Simulation summary

## Gd2CoSi2 (C2/m, No. 12)
r²SCAN results
unscreened free-carrier plasma energy ħω_p: 2.26 eV
lowest unscreened intraband plasma energy over electric-field directions: 1.69 eV
lowest bulk plasmon energy: 15.52 eV
opaque-surface solar absorptance α_sol: 52 %
daylight transmission at 10 nm thickness: 28 %
spectral width of the indefinite-permittivity range: 0.00 eV

## BeCdSn2P4 (I-4, No. 82)
Boltzmann equation in r2SCAN+rVV10 results
relative coherence contribution to the lattice thermal conductivity at 300 K (BTE, r2SCAN): 0.28 %
r2SCAN Boltzmann-transport lattice thermal conductivity anisotropy (highest/lowest direction) at 300 K: 1.11
smallest principal value of the lattice thermal conductivity tensor at 300 K from the Boltzmann transport equation with r²SCAN: 17.46 W/m-K
average relative linewidth ⟨Γ/ω⟩ at 300 K from the r2SCAN phonon Boltzmann equation: 0.55 %
lattice thermal conductivity (κxx + κyy + κzz)/3 at 300 K (r2SCAN, BTE): 18.69 W/m-K